First-principles data

P63mc BeO(11-20) on Fm-3m NaF(100) | r2SCAN+rVV10 | work per unit area to separate the interface into two free surfaces: 1.04 J/m2 | shortest interfacial contact distance: 2.06 Å | interfacial dipole: 3.11 eV